Formula & Symmetry & System & Theory & Remark & Result \\
\hline
Ba$_{4}$WO$_{7}$ & P2$_{1}$ & (0 0 1) slab & the study of adsorption in HSE06+D4 (starting from r2SCAN's structures) & at this coverage & H adsorption energy (HSE06+D4) 0.18 eV \\
L12 TiZn3 & Pm-3m & (111) surface & the study of adsorption in HSE06+D4 (starting from r2SCAN's structures) & - & H adsorption energy (HSE06+D4) -0.48 eV \\
Mo$_{3}$B & Cmcm & (0 2 1) slab & the study of adsorption in HSE06+D4 (starting from r2SCAN's structures) & - & H adsorption energy (HSE06+D4) -1.342 eV \\
NiAgIn4 & P4/mmm & (101) surface, slab: large & the study of adsorption in HSE06+D4 (starting from r2SCAN's structures) & - & H adsorption energy (HSE06+D4) -0.231 eV; HSE06-D4 adsorption energy of CO -1.30 eV; HSE06+D4 adsorption energy difference ΔE_H* − ΔE_CO* 1.07 eV \\